At the DFT (r2SCAN) level, MgB (Fmmm, orthorhombic) shows a closest B–B contact distance of 1.80 Å and a nearest-neighbour bond length d(Mg–B) of 2.44 Å.
According to DFT (r2SCAN), YMn8Fe4 (Cm, monoclinic) has a closest Fe–Fe contact distance of 2.36 Å, a nearest-neighbour bond length d(Mn–Fe) of 2.45 Å, a closest Mn–Mn contact distance of 2.50 Å and a nearest-neighbour bond length d(Y–Mn) of 3.00 Å.
According to DFT (r2SCAN), ScPd5Au2 (Pbam, orthorhombic) has a nearest-neighbour bond length d(Sc–Pd) of 2.76 Å and a nearest-neighbour bond length d(Pd–Au) of 2.79 Å.
At the DFT (r2SCAN) level, Ba3Hf2TiO9 (P-3m1, trigonal) shows a nearest-neighbour bond length d(Ti–O) of 1.99 Å, a nearest-neighbour bond length d(Hf–O) of 2.08 Å and a nearest-neighbour bond length d(Ba–O) of 2.89 Å.
At the DFT (r2SCAN) level, Co4Si (P-1) shows a closest Co–Co contact distance of 2.41 Å and a nearest-neighbour bond length d(Co–Si) of 2.41 Å.
According to DFT (r2SCAN), CaIr4Si3 (P4/mmm, tetragonal) has a nearest-neighbour bond length d(Ir–Si) of 2.35 Å and a nearest-neighbour bond length d(Ca–Si) of 3.12 Å.
At the DFT (r2SCAN) level, SmCr2Si2 (I4/mmm, tetragonal) shows a closest Si–Si contact distance of 2.41 Å, a nearest-neighbour bond length d(Cr–Si) of 2.50 Å and a nearest-neighbour bond length d(Sm–Si) of 3.10 Å.
At the DFT (r2SCAN) level, Sr2Ag7 (Cmcm, orthorhombic) shows a closest Ag–Ag contact distance of 2.80 Å and a nearest-neighbour bond length d(Sr–Ag) of 3.24 Å.
According to r2SCAN+rVV10, RbTlSiTe2S (C2/m, monoclinic) has a nearest-neighbour bond length d(Si–S) of 2.19 Å, a nearest-neighbour bond length d(Si–Te) of 2.46 Å, a nearest-neighbour bond length d(Tl–Te) of 3.18 Å and a nearest-neighbour bond length d(Rb–S) of 3.50 Å.
At the DFT (r2SCAN) level, La2MoTe3O12 (Pnma, orthorhombic) shows a nearest-neighbour bond length d(Mo–O) of 1.74 Å, a nearest-neighbour bond length d(Te–O) of 1.86 Å and a nearest-neighbour bond length d(La–O) of 2.45 Å.
According to DFT (r2SCAN), Sr3MgIr8 (R3m, rhombohedral) has a closest Ir–Ir contact distance of 2.62 Å, a nearest-neighbour bond length d(Mg–Ir) of 3.03 Å and a nearest-neighbour bond length d(Sr–Ir) of 3.05 Å.
At the r2SCAN+U level, Ba2Y2Mn4O11 (Cmmm, orthorhombic) shows a nearest-neighbour bond length d(Mn–O) of 1.89 Å, a nearest-neighbour bond length d(Y–O) of 2.44 Å and a nearest-neighbour bond length d(Ba–O) of 2.78 Å.
According to DFT (r2SCAN), La2Pt3Zn2 (Cmcm, orthorhombic) has a nearest-neighbour bond length d(Pt–Zn) of 2.58 Å and a nearest-neighbour bond length d(La–Pt) of 3.02 Å.
At the DFT (r2SCAN) level, Mg8AgAl2 (Immm, orthorhombic) shows a nearest-neighbour bond length d(Mg–Ag) of 2.74 Å, a nearest-neighbour bond length d(Mg–Al) of 2.91 Å and a closest Mg–Mg contact distance of 3.00 Å.
At the DFT (r2SCAN) level, A-site-ordered perovskite YCu3Mn4O12 (Im-3, cubic) shows a nearest-neighbour bond length d(Mn–O) of 1.91 Å, a nearest-neighbour bond length d(Cu–O) of 1.95 Å and a nearest-neighbour bond length d(Y–O) of 2.51 Å.
At the DFT (r2SCAN) level, La3Ni2In7 (Cmmm, orthorhombic) shows a nearest-neighbour bond length d(Ni–In) of 2.53 Å and a nearest-neighbour bond length d(La–In) of 3.27 Å.
According to DFT (r2SCAN), Ti12NiGa3 (Pmmm, orthorhombic) has a closest Ti–Ti contact distance of 2.41 Å, a nearest-neighbour bond length d(Ti–Ni) of 2.73 Å and a nearest-neighbour bond length d(Ti–Ga) of 2.81 Å.
At the DFT (r2SCAN) level, Sb3O4F (P2/c, monoclinic) shows a nearest-neighbour bond length d(Sb–O) of 1.96 Å and a nearest-neighbour bond length d(Sb–F) of 2.34 Å.
According to DFT (r2SCAN), La2Au2Ga (P4/mbm, tetragonal) has a closest Au–Au contact distance of 2.87 Å, a nearest-neighbour bond length d(La–Au) of 2.99 Å and a nearest-neighbour bond length d(Au–Ga) of 3.16 Å.
According to DFT (r2SCAN), SrAu2P (I-4m2, tetragonal) has a nearest-neighbour bond length d(Au–P) of 2.40 Å and a nearest-neighbour bond length d(Sr–P) of 3.25 Å.
According to DFT (r2SCAN), YRhAu2 (I4/mmm, tetragonal) has a closest Au–Au contact distance of 2.83 Å and a nearest-neighbour bond length d(Y–Rh) of 2.83 Å.
At the DFT (r2SCAN) level, La5CuIn4 (P4/mmm, tetragonal) shows a nearest-neighbour bond length d(La–Cu) of 3.17 Å and a nearest-neighbour bond length d(La–In) of 3.43 Å.
At the DFT (r2SCAN) level, Sr2Pa2O5Se2 (I4/mmm, tetragonal) shows a nearest-neighbour bond length d(Pa–O) of 2.11 Å, a nearest-neighbour bond length d(Pa–Se) of 2.91 Å and a nearest-neighbour bond length d(Sr–O) of 2.91 Å.
At the r2SCAN+rVV10 level, CaLa3Te4 (Cmmm, orthorhombic) shows a nearest-neighbour bond length d(Ca–Te) of 3.16 Å and a nearest-neighbour bond length d(La–Te) of 3.22 Å.
According to DFT (r2SCAN), Cu6Zn (R-3, rhombohedral) has a closest Cu–Cu contact distance of 2.53 Å and a nearest-neighbour bond length d(Cu–Zn) of 2.55 Å.
At the DFT (r2SCAN) level, La3W2N6 (I4/mmm, tetragonal) shows a nearest-neighbour bond length d(W–N) of 1.94 Å and a nearest-neighbour bond length d(La–N) of 2.46 Å.
At the r2SCAN+rVV10 level, C7H6K3N3O4PbS3 (P21/m) shows a nearest-neighbour bond length d(C–H) of 1.09 Å, a nearest-neighbour bond length d(C–N) of 1.17 Å, a nearest-neighbour bond length d(C–O) of 1.26 Å, a nearest-neighbour bond length d(C–S) of 1.61 Å, a nearest-neighbour bond length d(Pb–O) of 2.43 Å and a nearest-neighbour bond length d(K–O) of 2.68 Å.
According to r2SCAN+rVV10, Y8CuTe4Se3 (R-3m, rhombohedral) has a nearest-neighbour bond length d(Y–Cu) of 2.75 Å, a nearest-neighbour bond length d(Y–Se) of 2.87 Å and a nearest-neighbour bond length d(Y–Te) of 3.07 Å.
At the r2SCAN+rVV10 level, Fr2NaDyI6 (Fm-3m, cubic) shows a nearest-neighbour bond length d(Dy–I) of 2.99 Å, a nearest-neighbour bond length d(Na–I) of 3.07 Å and a nearest-neighbour bond length d(Fr–I) of 4.29 Å.
According to r2SCAN+rVV10, scandium(III) telluride (R-3c, rhombohedral) has a nearest-neighbour bond length d(Sc–Te) of 2.90 Å.
According to DFT (r2SCAN), MoMn2Pt9 (P4/mmm) has a nearest-neighbour bond length d(Mn–Pt) of 2.74 Å, a nearest-neighbour bond length d(Mo–Pt) of 2.75 Å and a closest Pt–Pt contact distance of 2.75 Å.
According to DFT (r2SCAN), Sc5As4S (I4/m, tetragonal) has a nearest-neighbour bond length d(Sc–As) of 2.70 Å and a nearest-neighbour bond length d(Sc–S) of 2.71 Å.